According to r2SCAN, Hg2STe [I-42d] (on the lattice of Cd2STe) has a lowest optical phonon at the zone centre (negative if imaginary) of 14.10 cm⁻¹.